Computed values

Q: What does DFT-HSE06 give for CdZnSe2(30-1) surface in #8 (Se termination above Cd2Zn2Se3, from the bulk band edges)?
A: The conduction band minimum below the vacuum level is 4.3 eV.